Compound, Symmetry, Theory, Result
Ir3Zn2Ga2, R-3m, DFT (r2SCAN), DOS at E_F with SOC 0.44 per eV per atom
NiTaCsS₃, P2₁/m, DFT (r2SCAN), DOS at E_F with SOC 0.08 per eV per atom
CeSb2, Cmce, r²SCAN+rVV10, DOS at E_F with SOC 0.58 per eV per atom
Rh₆SrSb₃As, P6̄m2, DFT (r2SCAN), DOS at E_F with SOC 0.57 per eV per atom
In₃Au₂CuY₂Ca, Amm2, DFT (r2SCAN), DOS at E_F with SOC 0.45 per eV per atom
PtSrN, P4/mmm, DFT (r2SCAN), DOS at E_F with SOC 0.31 per eV per atom
CuAu12Zn3, P4/mmm, DFT (r2SCAN), DOS at E_F with SOC 0.33 per eV per atom
PaNa₂I₈, C2/m, r²SCAN+rVV10, DOS at E_F with SOC 0.05 per eV per atom
Sr3AuGa3Ge2, P-62m, DFT (r2SCAN), DOS at E_F with SOC 0.21 per eV per atom
La2AuZnSi2, P-6m2, DFT (r2SCAN), DOS at E_F with SOC 0.78 per eV per atom
InAuZr₂, P4/mmm, DFT (r2SCAN), DOS at E_F with SOC 0.89 per eV per atom
InPtCa₂, P4/mmm, DFT (r2SCAN), DOS at E_F with SOC 0.46 per eV per atom
IrHf₆As₂, P6̄2m, DFT (r2SCAN), DOS at E_F with SOC 0.52 per eV per atom
CdHg₃Cs₂F₁₂, R3̄m, DFT (r2SCAN), DOS at E_F with SOC 0.25 per eV per atom
InAuZr₆, Pm3̄, DFT (r2SCAN), DOS at E_F with SOC 0.89 per eV per atom
BaCu2Sb2, I4/mmm, DFT (r2SCAN), DOS at E_F with SOC 0.36 per eV per atom
RhIr2Cu, C2/m, DFT (r2SCAN), DOS at E_F with SOC 0.77 per eV per atom; spin-orbit-corrected cohesive energy E_coh 5.46 eV/atom
Pt2Ga2Bi, I4/mmm, DFT (r2SCAN), DOS at E_F with SOC 0.40 per eV per atom
LaGaSn2, P4/mmm, DFT (r2SCAN), DOS at E_F with SOC 0.34 per eV per atom
PtIr₃La₈Te₄, R3̄m, r²SCAN+rVV10, DOS at E_F with SOC 0.82 per eV per atom
WV₁₄Ta, Cmmm, DFT (r2SCAN), DOS at E_F with SOC 1.27 per eV per atom; spin-orbit-corrected cohesive energy E_coh 5.00 eV/atom
AuSc, Cmcm, DFT (r2SCAN), DOS at E_F with SOC 0.76 per eV per atom
HfNiTe₂, Cmce, r²SCAN+rVV10, DOS at E_F with SOC 0.15 per eV per atom
In₄Au₃Ca₂Ge₂, Cmmm, DFT (r2SCAN), DOS at E_F with SOC 0.37 per eV per atom
Au₃RhLa₄, Pmm2, DFT (r2SCAN), DOS at E_F with SOC 0.67 per eV per atom
Ta5Mn, C2/m, DFT (r2SCAN), DOS at E_F with SOC 0.93 per eV per atom; spin-orbit-corrected cohesive energy E_coh 6.79 eV/atom
Au₆Mg₅Y, P2/m, DFT (r2SCAN), DOS at E_F with SOC 0.34 per eV per atom
TaHf₃N, Pm3̄m, DFT (r2SCAN), DOS at E_F with SOC 0.51 per eV per atom; spin-orbit-corrected cohesive energy E_coh 6.84 eV/atom
Sr11Ga4Sn3, Fm-3m, DFT (r2SCAN), DOS at E_F with SOC 0.41 per eV per atom
LiBaHg2F8, P-1, DFT (r2SCAN), DOS at E_F with SOC 0.37 per eV per atom
Ga₃AuNa₂, Cm, DFT (r2SCAN), DOS at E_F with SOC 0.26 per eV per atom
TaNbGe, Pnma, DFT (r2SCAN), DOS at E_F with SOC 0.31 per eV per atom